rhombohedral BeB12H12 (R-3) by DFT (r2SCAN) -> cell volume (hexagonal axes, 75 atoms) 666.8 Å³, volume per atom 8.890 Å³
monoclinic Ga3AlN2As2 (Pm) by DFT-PBEsol -> cell volume 129.0 Å³, number of formula units Z 1
orthorhombic Zr2VRu3Si3 (Amm2) by SevenNet-0 (machine-learned potential) -> cell volume 276.2 Å³, number of formula units Z 2, volume per atom 15.34 Å³
tetragonal La2YAl2 (P4/mbm) by DFT (r2SCAN) -> cell volume (Z = 2) 304.1 Å³, volume per atom 30.41 Å³
hexagonal ScGa2AlO6 (P-6m2) by r2SCAN+rVV10 -> cell volume 104.8 Å³, number of formula units Z 1
trigonal HgGeS (P3m1) by rev-vdW-DF2 -> cell volume (3 atoms) 76.83 Å³, volume per atom 25.61 Å³
Li2In (Cmcm) by DFT (r2SCAN) -> cell volume 223.0 Å³, number of atoms in the cell 12, volume per atom 18.58 Å³
Sr2Pd4PtBi3 (P-4m2) by DFT (r2SCAN) -> cell volume (10 atoms) 238.2 Å³, volume per atom 23.82 Å³
monoclinic SnGeSi6O16 (C2) by rigid-ion Morse (force field) -> cell volume 711.7 Å³, number of formula units Z 2, volume per atom 14.83 Å³
tetragonal WSi2 (I4/mmm) by DFT (r2SCAN) -> cell volume (6 atoms) 80.25 Å³
orthorhombic VPtNi (Pmmm) by DFT-PBEsol -> cell volume 76.02 Å³, number of atoms in the cell 6, volume per atom 12.67 Å³
orthorhombic AgCd2InS4 (Pmn21) by PET-MAD-S 1.6 (machine-learned potential) -> cell volume 400.3 Å³, number of formula units Z 2